Calculated properties

## Ca2PdH5 in Immm
r²SCAN+rVV10, from the Fermi surface results
mean plasma frequency: 3.91 eV

## HfNiAs in Pnma
PBE, from the Fermi surface results
mean plasma frequency: 2.68 eV